Q: What does r2SCAN give for InTi3C2 MAX phase?
A: The B_0 is 161 GPa.